DFT results

compound; symmetry; method; remark; result
C3H3N7O3; P-1; r2SCAN+rVV10; -; "m*_h (3° off [011]) 1.6 mₑ; m*_h (14° off [01−1]) 18 mₑ; hole effective mass m_h* at 11° from the (100) normal 31 mₑ"
trigonal F9Na2Rb3Rh; No. 164; DFT-HSE06; -; magnitude of the largest Rh magnetic moment within atomic spheres 0.62 μB
Sc6Rh7Al16; Fm-3m; DFT-r2SCAN; -; "spectral reflectance R(λ) at 450 nm 43 %; spectral reflectance R(λ) at 550 nm 46 %; spectral reflectance R(λ) at 633 nm 45 %; spectral reflectance R(λ) at 650 nm 47 %"
Si3Ge(110) (P-4m2) [diamond structure (100)] covered by Ni3Sn4(001) (C2/m); -; r2SCAN+rVV10 with HSE06 band edges; this method failed a lab check: a barrier's change between two metals on one substrate; "Schottky barrier to the conduction band 0.55 eV; Schottky barrier to the valence band 0.28 eV"